DFT (r2SCAN) run on Na9Li4Fe3Zr3Ti5O27 [P1] finished: volume of the conventional unit cell = 569.7 Å³, number of formula units Z = 1
DFT (PBE) run on Mn5FeP3 [Ama2] finished: volume of the conventional unit cell (36 atoms) = 418.0 Å³, volume per atom = 11.61 Å³
DFT (r2SCAN) run on CdSnF6 [R-3] finished: volume of the conventional unit cell (hexagonal axes) = 359.8 Å³, number of atoms in the cell = 24
DFT (PBE) run on fcc Ti finished: volume of the conventional unit cell (4 atoms) = 69.15 Å³
r²SCAN+rVV10 run on C16H13NO6W [P-1] finished: volume of the conventional unit cell (74 atoms) = 778.5 Å³
DFT (r2SCAN) run on Y3Cu8Al3 [Immm] finished: volume of the conventional unit cell = 455.8 Å³, number of atoms in the cell = 28
DFT (PBEsol) run on Ag2Au [P-3m1] finished: volume of the conventional unit cell = 50.17 Å³, number of formula units Z = 1
r²SCAN+rVV10 run on Mg3CdZn2Te6 [Cm] finished: volume of the conventional unit cell (Z = 2) = 762.0 Å³
DFT (r2SCAN) run on SrAl3B [Cmmm] finished: volume of the conventional unit cell = 1174 Å³, number of atoms in the cell = 60, volume per atom = 19.57 Å³
DFT (r2SCAN) run on WRu2Ga [P4/mmm] finished: volume of the conventional unit cell (4 atoms) = 56.43 Å³
PET-OMat-S (machine-learned potential) run on In2BN2As [P3m1] finished: volume of the conventional unit cell (Z = 2) = 193.1 Å³
optB88-vdW run on MAX-phase V2GaC finished: volume of the conventional unit cell (Z = 2) = 95.65 Å³
rev-vdW-DF2 run on Ga2AlN3 [Cmc2_1] finished: volume of the conventional unit cell (24 atoms) = 270.5 Å³
r²SCAN+D4 run on C8H24In2N2 [P21/c] finished: volume of the conventional unit cell = 696.3 Å³, number of formula units Z = 2, volume per atom = 9.671 Å³
DFT (PBE) run on WCoSi [Pnma] finished: volume of the conventional unit cell (12 atoms) = 151.6 Å³
PET-MAD-S 1.6+D3(BJ) (machine-learned potential) run on Mg2PbZnSe4 [I-42m] finished: volume of the conventional unit cell (Z = 2) = 442.6 Å³, volume per atom = 27.66 Å³